LiYCl4 [I41/a]; r2SCAN; ΔE_f -2.43 eV/atom
Yb2CoRhO6 [C2/m]; r2SCAN+U; ΔE_f -2.26 eV/atom
Mg₂PdPt₆ [P4₂/mnm, #136]; r2SCAN; ΔE_f -0.51 eV/atom
Ga6Te4SeS [Cm], sheet, 1 layer; rev-vdW-DF2 (remark: doubtful: it includes the strain energy of another functional's geometry); ΔE_f -0.36 eV/atom